First-principles data

Compound & Space group & System & Theory & Remark & Result \\
\hline
intermetallic Ta₆Pd₇ & R3̄m & - & EAM (force field) & - & lowest ω_opt(Γ) (< 0 if imaginary) 46.55 1/cm \\
Be₃HgS₃Se & R3m & -2% [112̄0] uniaxial strain & DFT-PBEsol & - & lowest ω_opt(Γ) (< 0 if imaginary) 35.43 1/cm \\
MgV2O6 & C2/m & -0.8% biaxial strain in the (010) plane & PET-OMat-S (machine-learned potential) & - & lowest ω_opt(Γ) (< 0 if imaginary) 108.5 1/cm \\
NaCu2SbS4 & I-42m & - & PET-MAD-S 1.6 (machine-learned potential) & - & lowest ω_opt(Γ) (< 0 if imaginary) 71.36 1/cm \\
FeRh2Al3 & P4/mmm & - & DFT-PBEsol & - & lowest ω_opt(Γ) (< 0 if imaginary) 126.4 1/cm \\
Fe4Ir & I4/m & +2% uniaxial strain along [110] & DFT-r2SCAN & - & lowest ω_opt(Γ) (< 0 if imaginary) 160.6 1/cm \\
ZrAuAl2 & P4/mmm & - & PET-OMAD-S (machine-learned potential) & - & lowest ω_opt(Γ) (< 0 if imaginary) 90.90 1/cm \\
yttrium sesquiselenide & C2/m & (001) in-plane biaxial strain of -3% & DFT-r2SCAN & - & lowest ω_opt(Γ) (< 0 if imaginary) 79.49 1/cm \\
quartz (silicon dioxide) & P3₂21 & [11̄00], [0001] shear strain component = +6.75% & DFT (LDA) & - & lowest ω_opt(Γ) (< 0 if imaginary) 127.8 1/cm \\
IrNi2AgO6 & R3 & - & SevenNet-0 (machine-learned potential) & - & lowest ω_opt(Γ) (< 0 if imaginary) 75.24 1/cm \\
HPbSeCl & C2/m & (001) in-plane biaxial strain of +3% & rVV10 & - & lowest ω_opt(Γ) (< 0 if imaginary) 28.38 1/cm \\
intermetallic AlNbMo₄ & P3̄m1 & - & PET-OMat-S (machine-learned potential) & - & lowest ω_opt(Γ) (< 0 if imaginary) 142.9 1/cm \\
zinc tin selenide (ZnSnSe) & P3m1 & cell parameters taken from HgSnSe & DFT-r2SCAN & - & lowest ω_opt(Γ) (< 0 if imaginary) 25.40 1/cm \\
cesium strontium bismuth bromide (CsSrBiBr₆) & P312 & +1.6% biaxial strain parallel to (112̄0), zero out-of-plane strain & DFT-PBEsol & - & lowest ω_opt(Γ) (< 0 if imaginary) 16.80 1/cm; average high-frequency dielectric constant 3.046; directionally averaged long-wavelength refractive index 1.745 \\
intermetallic W₂CuPd₃ & Pmm2 & - & PET-MAD-S 1.6 (machine-learned potential) & - & lowest ω_opt(Γ) (< 0 if imaginary) 58.66 1/cm \\
cadmium tin sulfide (Cd₃SnS₄) & P4/mmm & - & DFT-HSE06 & - & lowest ω_opt(Γ) (< 0 if imaginary) 43.54 1/cm \\
tin tantalum fluoride (SnTaF₆) & Fm3̄m & cell parameters taken from FeTaF₆ & DFT-PBEsol & - & lowest ω_opt(Γ) (< 0 if imaginary) -194.8 1/cm \\
ordered BaSe₀.₂₅Te₀.₇₅ & Pmmm & - & DFT-PBEsol & - & lowest ω_opt(Γ) (< 0 if imaginary) 42.00 1/cm; average high-frequency dielectric constant 6.097; average lattice thermal conductivity at 300 K 3.731 W/mK; isotopically pure lattice thermal conductivity κ_pure at 300 K, averaged over x, y and z 3.779 W/mK; directionally averaged long-wavelength refractive index 2.469 \\
hcp Co & P63/mmc & +2% uniaxial strain along [1-100], other dimensions held & PET-OMat-S (machine-learned potential) & - & lowest ω_opt(Γ) (< 0 if imaginary) 147.4 1/cm \\
InCdSbS & R3m & - & MACE-MPA-0 (machine-learned potential) & - & lowest ω_opt(Γ) (< 0 if imaginary) 37.31 1/cm \\
lithium lanthanum selenide (LiLaSe₂) & R3̄m & - & SevenNet-l3i5 (machine-learned potential) & - & lowest ω_opt(Γ) (< 0 if imaginary) 65.08 1/cm \\
intermetallic Y₂ZnAl₃ & P6₃/mmc & - & DFT-PBEsol & - & lowest ω_opt(Γ) (< 0 if imaginary) 99.94 1/cm; basal-plane ρ_e-ph at 300 K 47.35 μΩ-cm; c-axis ρ_e-ph at 300 K 23.15 μΩ-cm; electron-phonon coupling parameter 0.463; electron mean free path at 300 K 4.279 nm \\
monoclinic silver(I) carbonate & - & - & DFT-HSE06 & - & lowest ω_opt(Γ) (< 0 if imaginary) 18.62 1/cm \\
NbAgCo3Ni & R3m & +1.5% biaxial strain in the (0001) plane & CHGNet 0.3.0 (machine-learned potential) & - & lowest ω_opt(Γ) (< 0 if imaginary) -54.90 1/cm \\
InGaAl2N4 & C2/m & at 12 GPa & DFT-r2SCAN & - & lowest ω_opt(Γ) (< 0 if imaginary) 162.1 1/cm \\
MgCdZn2Te4 & Amm2 & - & MACE-MPA-0 (machine-learned potential) & - & lowest ω_opt(Γ) (< 0 if imaginary) 31.90 1/cm \\
Al₂GaAs₂P & I4̄m2 & - & DFT-PBEsol & - & lowest ω_opt(Γ) (< 0 if imaginary) 80.32 1/cm; average high-frequency dielectric constant 10.19; directionally averaged long-wavelength refractive index 3.192 \\
LiSiNO & R3m & - & DFT-PBEsol & - & lowest ω_opt(Γ) (< 0 if imaginary) 230.2 1/cm; average high-frequency dielectric constant 3.543; directionally averaged long-wavelength refractive index 1.882; double refraction (n_e − n_o) -0.175 \\
magnesium zinc oxide (Mg₆ZnO₇) & I4/mmm & - & PET-OMAD-S (machine-learned potential) & - & lowest ω_opt(Γ) (< 0 if imaginary) 113.3 1/cm; average lattice thermal conductivity at 300 K 19.12 W/mK; in-plane (⊥ c) lattice thermal conductivity at 300 K 22.89 W/mK; isotopically pure lattice thermal conductivity κ_pure at 300 K, averaged over x, y and z 20.19 W/mK \\
potassium cadmium lead oxide (K₂CdPbO₄) & P2/m & - & DFT-PBEsol & - & lowest ω_opt(Γ) (< 0 if imaginary) 80.95 1/cm \\
intermetallic WRuCoNi & Pmmm & +3% biaxial strain parallel to (001), zero out-of-plane strain & DFT-PBEsol & - & lowest ω_opt(Γ) (< 0 if imaginary) 84.36 1/cm \\
L12 Pt₃Fe & Pm3̄m & (001) in-plane biaxial strain of -0.8% & PET-OMat-S (machine-learned potential) & not the ground state & lowest ω_opt(Γ) (< 0 if imaginary) 101.7 1/cm \\